First-principles data

At the DFT (LDA) level, ZrVCN [R3m, #160] (-1% [0001] uniaxial strain) shows a density of states within about 0.2 eV of the Fermi level of 0.466 states/eV per atom and a mean Fermi velocity of 3.920 10⁵ m/s. According to DFT-r2SCAN, Ti8N5 [P-4m2, #115] has an elastic constant (C11) of 364 GPa, an elastic constant (C12) of 208 GPa, an elastic constant (C13) of 120 GPa, an elastic constant (C33) of 365 GPa, an elastic constant (C44) of 129 GPa and an elastic constant (C66) of 71.1 GPa.